ZrS₃ (zirconium trisulfide) in #11 by r²SCAN+D3(BJ) (remark: doubtful) => unit cell volume 166.2 Å³, number of atoms in the cell 8
SrRuO₃ (SRO) in #74 by PBE => unit cell volume (Z = 4) 248.2 Å³